Calculated properties

hybrid DFT (HSE06) predicts that triclinic MnC4H4O4·4H2O in P-1 has a size of the largest magnetic moment inside any manganese atomic sphere of 4.27 μ_B.

r²SCAN+SOC predicts that monoclinic C10H8CdCl2N2 in C2/c has a VB spin splitting of 0.00 meV, a spin-splitting parameter α of the valence band of 0.00 eV Å, a spin splitting of the conduction band of 0.00 meV and a coefficient α of the linear-in-k spin splitting in the conduction band of 0.00 eV Å.

DFT (PBEsol) gives In2GaAl2N5 in I-4m2 (remark: doubtful) a direction-averaged optical dielectric constant of 6.470 and a direction-averaged n(0) of 2.543.

r²SCAN with HSE06 band edges predicts that the point defect O_{i} in triclinic Pb6B10O21 in P-1 (defect formation energy minimized over growth conditions) (remark: further charges may be stable) has a formation energy with the Fermi level at midgap of 1.31 eV.

BEEF-vdW predicts that Sc4IrZn3 in P4/mmm has a density of electronic states g(E) within roughly 0.2 eV on either side of the Fermi level of 0.715 states/eV per atom.

r²SCAN+rVV10 with HSE06 band edges predicts that the point defect v_{Se} in orthorhombic Cd2ZnTe2Se in Cmc21 has a ZPL (h⁺ capture at q = +1) of 0.91 eV, a mean energy of the phonons coupled to hole capture by a centre of charge +1 of 7 meV and a classical barrier for nonradiative hole capture in charge state +1 of 0.00 eV.

r²SCAN+U gives monoclinic AgNi3Fe2O4(BO3)2 in P2/m a mean atomic volume of 10 Å^3/atom.

r²SCAN and r²SCAN+rVV10 gives monoclinic PtP2S6 in C2 (remark: signs depend on the cell's orientation) an EO coefficient r52 of -0.07 pm/V and an EO coefficient r63 of -0.02 pm/V.

r²SCAN+U gives rhombohedral RbK2UCl6 in R3 a mean atomic volume of 36 Å^3/atom.

DFT (r2SCAN) predicts that monoclinic MgAg4In in C2/m has an unscreened Drude plasma energy of 8.00 eV, a lowest principal unscreened plasma frequency of 7.81 eV, an energy of the lowest plasmon mode of 7.81 eV, a −ε′/ε″ (633 nm) of 1.2, a solar absorptance of an opaque sample of 20 % and a visible light transmission (VLT) through a 10 nm film of 31 %.

DFT (r2SCAN) gives monoclinic MnSbSe in P21/c a Fermi-level density of states g(E_F) in the presence of SOC of 0.25 per eV per atom.

hybrid DFT (HSE06) gives Cl on O's site in RbZn2(BO3)Cl2 in R32 a (+/−) transition level above the valence band of 4.00 eV and a (+/−) transition level below the conduction band of 1.60 eV.